First-principles data

HSE run on Hf2TaNbCr2N6 (C2) (remark: doubtful) finished: unit cell volume = 254.4 Å³, number of atoms in the cell = 24